## La₂TiVO₆ in P2₁/c, monoclinic, start: r²SCAN
G0W0 from r2SCAN results
Eg (G0W0/r2SCAN): 1.17 eV
minimum direct quasiparticle gap within a single spin channel (G_0W_0, r²SCAN starting point): 1.25 eV
CBM exchange splitting ΔEex (G₀W₀/r²SCAN): 0.00 eV
valence band edge spin splitting (G0W0 on r2SCAN): 0.00 eV